Simulation summary

compound & symmetry & case & theory & result & lab value \\
\hline
trigonal PdHfF6 & P-31c & - & r²SCAN shifted to the HSE06 gap & refractive index in the long-wavelength limit 1.57; electronic contribution to the dielectric constant 2.47; optical constant n at 589 nm 1.59; Δn(λ → ∞) 0.028; refractive-index anisotropy at 589 nm 0.031; V-number 46 & - \\
rhombohedral LiYS2 & R-3m & - & r2SCAN & C11 120 GPa; C12 32.7 GPa; C13 22.2 GPa; C33 78.2 GPa; C44 21.3 GPa; C14 -6.4 GPa & - \\
tetragonal Mn4CoIrSi2 & P-4m2 & - & r2SCAN & ρλ along the worst axis 46.4 ×10⁻¹⁶ Ω m²; current spin polarisation P -26 % & - \\
tetragonal CuGaSnSe4 & I-4 & - & HSE06+SOC & undoped conductivity σ divided by scattering time τ at 900 K 0.0015 ×10¹⁸ per Ω m s & - \\
monoclinic Cs3SnTe3 & C2/c & - & r²SCAN+rVV10 & electron effective mass along an axis tilted 24 degrees from [101] 0.45 m_0; electron effective mass along an axis tilted 5 degrees from [10−1] 1.0 m_0; me*[010] 1.9 m_0 & - \\
NiRh2IrAl4 & R-3m & - & r2SCAN & first-neighbor distance r(Rh–Al) 2.52 Å; first-neighbor distance r(Ni–Al) 2.54 Å; first-neighbor distance r(Ir–Al) 2.58 Å & - \\
monoclinic Rb2YScTe4 & P2/m & substitutional Nd impurity at the Y site (Nd(Y)), in the growth that favours it most & r²SCAN+rVV10 with HSE06 band edges & defect formation energy of the 0 charge state for EF at the valence band edge 0.17 eV & - \\
hexagonal CrN & P63/mmc & - & r2SCAN & density of states at the Fermi level 0.12 per eV per atom & - \\
monoclinic Ba2MgReN4 & P21/m & at 600 K & r2SCAN & median phonon mean free path for heat conduction 25 nm; median heat-carrier speed 2.4 km s⁻¹; thermal-conductivity-weighted median phonon lifetime 8.2 ps & - \\
orthorhombic NiPdCu2 & Pmmn & - & r2SCAN & orbital-resolved DOS at EF for Ni 3d (eV⁻¹ per Ni atom) 1.06; orbital-resolved DOS at EF for Pd 4d (eV⁻¹ per Pd atom) 0.31; orbital-resolved DOS at EF for Cu 3d (eV⁻¹ per Cu atom) 0.17 & - \\
monoclinic Mg8Pt4Pd2ZnIn & P2/m & - & PBEsol & atomic volume 16.2 A^3/atom & - \\
orthorhombic La5Ir2Sn2 & Cmce & - & r2SCAN & orbital-resolved DOS at EF for La 5d (eV⁻¹ per La atom) 0.80; orbital-resolved DOS at EF for La 4f (eV⁻¹ per La atom) 0.079; orbital-resolved DOS at EF for Ir 5d (eV⁻¹ per Ir atom) 0.24; orbital-resolved DOS at EF for Sn 5s (eV⁻¹ per Sn atom) 0.027; orbital-resolved DOS at EF for Sn 5p (eV⁻¹ per Sn atom) 0.48 & - \\
cubic Ba2SnSbO6 & Fm-3m & - & r2SCAN & optical transmission window width above the lowest-energy plasmon 2.94 eV; width of the hyperbolic energy window 0.00 eV; C* 31; L* 18; color coordinate a* 29; yellowness (b*) -11 & - \\
tetragonal Ni8Ge(100) & I4/mmm & terminated by 3 Ni over 3 Ni & r2SCAN & vacuum work function 4.40 eV & - \\
monoclinic Sr5Ti2N6 & C2/c & vacancy on the Ti sublattice (V(Ti)) & HSE06 & (+2/+1) CTL above the VBM 1.61 eV; (+2/+1) CTL below the CBM 0.98 eV; (-1/-2) CTL above the VBM 2.30 eV; (-1/-2) CTL below the CBM 0.29 eV; (-2/-4) CTL above the VBM 2.47 eV; (-2/-4) CTL below the CBM 0.12 eV & - \\
hexagonal ThS(20-21) & P63/mmc & - & r2SCAN & vacuum work function 3.05 eV & ThS (Fm-3m): work function = 3.4 eV (Richardson constant 100 A/cm2K2) \\